Simulation summary

formula	space group	functional	main component V<sub>zz</sub> of the EFG tensor at Cu [×10²¹ V/m²]	EFG asymmetry (Cu)	magnitude of the Cu quadrupole coupling constant [MHz]	highest nuclear quadrupole resonance frequency of copper [MHz]	main component V<sub>zz</sub> of the EFG tensor at V [×10²¹ V/m²]	EFG asymmetry (V)
triclinic CuVF<sub>6</sub>	P-1	DFT (r2SCAN)	-20.1	0.12	107	53.5	4.43	0.35